amorphous Si71Mg29 oxynitride with 66% N / DFT (r2SCAN) (remark: a learned potential made the glass) / static relative permittivity: 9.85
amorphous Si$_{0.54}$P$_{0.28}$Ti$_{0.11}$B$_{0.07}$O$_{2.1}$ / DFT (r2SCAN) (remark: a learned potential made the glass) / static relative permittivity: 4.53
amorphous Hf50Zr34Al16 oxynitride with 23% N / DFT (r2SCAN) (remark: a learned potential made the glass) / static relative permittivity: 21.571
amorphous Hf$_{0.44}$Al$_{0.32}$Si$_{0.24}$O$_{1.84}$ / DFT (r2SCAN) (remark: a learned potential made the glass) / static relative permittivity: 10.823
amorphous Si$_{0.64}$Al$_{0.31}$Ca$_{0.05}$O$_{1.79}$ / DFT (r2SCAN) (remark: a learned potential made the glass) / static relative permittivity: 4.789
amorphous Si$_{0.29}$As$_{0.2}$Se$_{0.51}$ / DFT (r2SCAN) (remark: a learned potential made the glass) / static relative permittivity: 7.40
amorphous silicon boron oxynitride (B/(Si+B) = 0.48, N/(N+O) = 0.37) / DFT (r2SCAN) (remark: a learned potential made the glass) / static relative permittivity: 4.495
amorphous C-B-Si (28 at.% B and 19 at.% Si, balance C, 2.455 g/cm3) / DFT (r2SCAN) (remark: a learned potential made the glass) / static relative permittivity: 12.225
amorphous Ge$_{0.39}$As$_{0.29}$Te$_{0.32}$ / DFT (r2SCAN) (remark: a learned potential made the glass) / static relative permittivity: 27.828
amorphous Ge$_{0.31}$Te$_{0.06}$Se$_{0.63}$ / DFT (r2SCAN) (remark: a learned potential made the glass) / static relative permittivity: 9.439
amorphous Al$_{0.43}$Sc$_{0.29}$Hf$_{0.28}$O$_{1.64}$ / DFT (r2SCAN) (remark: a learned potential made the glass) / static relative permittivity: 15.647
amorphous Ge$_{0.22}$Sb$_{0.22}$Te$_{0.56}$ / DFT (r2SCAN) (remark: a learned potential made the glass) / static relative permittivity: 41.949